Crystal, Symmetry, Theory, "Unsigned on-site spin magnetic moment (Nb, w/ SOC) [μ_B]", Spin contribution to the total magnetic moment with SOC [μB per formula unit]
Ti8Ta2Nb, "C2/m, no. 12", r²SCAN, 0.40, 1.57